* CaMgO2 [Pmmn]: DFT (LDA) conventional cell volume 88.50 Å³, number of formula units Z 2, volume per atom 11.06 Å³
* ordered PbS0.25Se0.25Te0.5 [Imma]: DFT-PBEsol volume of the unit cell (32 atoms) 962.4 Å³
* CGe8Si3 [P3m1]: DFT-PBEsol cell volume V 240.8 Å³, number of atoms in the cell 12, volume per atom 20.07 Å³
* AlGaAu2O4 [Pmma]: DFT-PBEsol cell volume 184.2 Å³, number of formula units Z 2, volume per atom 11.51 Å³
* TiHfSr2O6 [Amm2]: MACE-MPA-0+D3(BJ) (machine-learned potential) unit cell volume 263.2 Å³, number of formula units Z 2, volume per atom 13.16 Å³
* AlGaInSb3 [P3m1]: PBE+D3 cell volume 381.2 Å³, number of formula units Z 2
* GaMg2AgS4 [I-42m]: PET-OMat-S (machine-learned potential) conventional cell volume (16 atoms) 361.4 Å³
* B2 AlCo: CHGNet 0.3.0 (machine-learned potential) volume of the unit cell 23.25 Å³, number of atoms in the cell 2
* WO8P2 [C2/m]: r2SCAN+rVV10 volume of the conventional unit cell (Z = 4) 533.7 Å³, volume per atom 12.13 Å³
* Eu6N3Br2F [P-3m1]: DFT-r2SCAN unit cell volume (Z = 1) 248.0 Å³, volume per atom 20.67 Å³
* C6Al2Cl10N2S4 [P-1]: PET-MAD-S 1.6+D3(BJ) (machine-learned potential) unit-cell volume 523.5 Å³, number of atoms in the cell 24, volume per atom 21.81 Å³
* Au5Fe3 [Cmmm]: DFT-r2SCAN unit-cell volume (16 atoms) 253.4 Å³
* ordered Mg0.25Zn0.75Se0.5Te0.5 [P3m1]: DFT-r2SCAN unit cell volume (8 atoms) 213.5 Å³
* K2SbBr5 [C2]: DFT-PBEsol unit-cell volume 662.5 Å³, number of atoms in the cell 16
* BaMg3Ga2Ge2O10Cl2 [P21/m]: DFT-HSE06 cell volume V (40 atoms) 553.2 Å³
* BaBi2 [P6/mmm]: PET-MAD-S 1.6 (machine-learned potential) unit cell volume 120.3 Å³, number of formula units Z 1
* ZrSi5Ge6 [C222]: DFT-r2SCAN unit cell volume 544.2 Å³, number of atoms in the cell 24
* ordered Ta0.2Nb0.8 [P-1]: DFT-r2SCAN unit-cell volume 90.27 Å³, number of atoms in the cell 5
* CuI [P-3m1]: DFT-r2SCAN unit cell volume 110.7 Å³, number of atoms in the cell 4
* Ga2In2PSb3 [P4mm]: PET-OMAD-S (machine-learned potential) unit cell volume 198.7 Å³, number of formula units Z 1
* SnWTe4 [P-6m2]: rev-vdW-DF2 volume of the conventional unit cell 168.6 Å³, number of formula units Z 1
* Cs4BeGa3Ti3O12(AsO4) [P1]: DFT-HSE06 cell volume V 506.0 Å³, number of formula units Z 1
* Ca3SiSe5 [C2]: DFT-r2SCAN volume of the unit cell 1511 Å³, number of formula units Z 6
* Pb2Br3F [C2/m]: r2SCAN+rVV10 volume of the conventional unit cell 711.1 Å³, number of atoms in the cell 24